Ga₂Si₂O₇ in P2₁/c, F-on-O substitution, reduced coordinates (0.3, 0.51, 0.15), position 4e by r2SCAN with HSE06 band edges => spectral width of the emission at T = 300 K (h⁺ capture, initial q = 0) 0.85 eV
Hf₃GeO₈ in I4̄2m, Al-on-Hf substitution, 4d site at (0, 0.5, 0.25) by r2SCAN with HSE06 band edges => spectral width of the emission at T = 300 K (e⁻ capture, initial q = 0) 0.68 eV
bridgmanite (MgSiO₃) in Pnma, F-on-O substitution, Wyckoff position 4c at (0.47, 0.25, 0.6) by r2SCAN with HSE06 band edges (remark: further charges may be stable) => spectral width of the emission at T = 300 K (h⁺ capture, initial q = -1) 1.02 eV
La₂CuGaSe₅ in Cmc2₁, Ga antisite on the Cu site by r2SCAN+rVV10 with HSE06 band edges (remark: further charges may be stable) => spectral width of the emission at T = 300 K (h⁺ capture, initial q = +1) 0.30 eV